First-principles data

Formula & Space group & Theory & Result \\
\hline
MgRu2Ga2 & P4/mbm & DFT-r2SCAN & volume of the unit cell (10 atoms) 146.9 Å³ \\
AlB2-type MnB$_{2}$ & - & rev-vdW-DF2 & volume of the unit cell 22.77 Å³; number of atoms in the cell 3 \\
eta-AuSn$_{4}$ & Ccce & PET-OMAD-S (machine-learned potential) & volume of the unit cell 495.9 Å³; number of atoms in the cell 20 \\
Ti4Ru5Ni & P4/mmm & DFT-PBEsol & volume of the unit cell 137.4 Å³; number of formula units Z 1 \\
rubidium bismuth tantalum oxide Rb$_{2}$BiTaO$_{6}$ & Fm$\bar{3}$m & DFT-HSE06 & volume of the unit cell (40 atoms) 551.6 Å³; volume per atom 13.79 Å³ \\
Sc$_{2}$Mg$_{2}$Ag intermetallic & I4/mmm & r2SCAN+rVV10 & volume of the unit cell (Z = 2) 217.5 Å³ \\
Ti2InN & R3m & DFT-PBEsol & volume of the unit cell (hexagonal axes, 12 atoms) 168.2 Å³ \\
lanthanum silver gallium antimonide La$_{2}$AgGaSb$_{4}$ & P$\bar{4}$m2 & LAK & volume of the unit cell 232.9 Å³; number of atoms in the cell 8 \\